Compound	Symmetry	Functional	Result
hexagonal TaCoGa	No. 189	DFT (r2SCAN)	Curie point temperature 244 K; mean-field ordering temperature 336 K; Curie–Weiss θ 307 K; total magnon bandwidth W_mag 393 meV
NbNi6Zn	P4/mmm	DFT (r2SCAN)	Curie point temperature 45 K; mean-field ordering temperature 54 K; Curie–Weiss θ 54 K; total magnon bandwidth W_mag 92 meV
FrV(SO4)2	P-3	r²SCAN+U	Curie point temperature 2.1 K; mean-field ordering temperature 4.4 K; Curie–Weiss θ 4.4 K; total magnon bandwidth W_mag 1.7 meV
trigonal Ba3Sc2ZrO9	No. 164	DFT (r2SCAN)	Curie point temperature 247 K; mean-field ordering temperature 372 K; Curie–Weiss θ 372 K; total magnon bandwidth W_mag 485 meV
orthorhombic Ba2RuN3	No. 64	DFT (r2SCAN)	Curie point temperature 72 K; mean-field ordering temperature 92 K; Curie–Weiss θ 92 K; total magnon bandwidth W_mag 90 meV
orthorhombic Ag3SnF8	No. 21	DFT (r2SCAN)	Curie point temperature 36 K; mean-field ordering temperature 47 K; Curie–Weiss θ 47 K; total magnon bandwidth W_mag 35 meV
triclinic MgCr3(SO4)6	No. 1	r²SCAN+U	Curie point temperature 61 K; mean-field ordering temperature 107 K; Curie–Weiss θ 81 K; total magnon bandwidth W_mag 50 meV; magnon stiffness constant D 63 meV Å²; exchange stiffness parameter 0.46 pJ/m
tetragonal RhPd6Pt	No. 123	DFT (r2SCAN)	Curie point temperature 443 K; mean-field ordering temperature 625 K; Curie–Weiss θ 508 K; total magnon bandwidth W_mag 967 meV